{"compound": "TiWAl6", "space_group": "P4/mmm", "method": "PET-OMAD-S (machine-learned potential)", "unit cell volume (Z = 1) [Å³]": 120.9}
{"compound": "Zr5Ga2C3", "space_group": "R-3m, no. 166", "method": "r2SCAN", "unit-cell volume (hexagonal axes) [Å³]": 487.2, "number of formula units Z": 3}
{"compound": "C15 PuAl2", "method": "HSE06", "remark": "not the ground state", "cell volume (24 atoms) [Å³]": 480.9}
{"compound": "KLi2As", "space_group": "Pmmn, no. 59", "method": "r2SCAN", "conventional cell volume (8 atoms) [Å³]": 186.1}
{"compound": "SrK2S2", "space_group": "P-3m1, no. 164", "method": "r²SCAN+rVV10", "unit cell volume (Z = 1) [Å³]": 148.8, "volume per atom [Å³]": 29.75}
{"compound": "Bi2P4O13", "space_group": "C2/c, no. 15", "method": "r2SCAN", "unit-cell volume (Z = 4) [Å³]": 1059}
{"compound": "Mo2Pd3Pt4", "space_group": "C2/m", "method": "r2SCAN", "unit cell volume [Å³]": 269.8, "number of formula units Z": 2, "volume per atom [Å³]": 14.99}
{"compound": "tetragonal rutile tin(IV) oxide", "method": "r2SCAN", "cell volume (6 atoms) [Å³]": 72.87}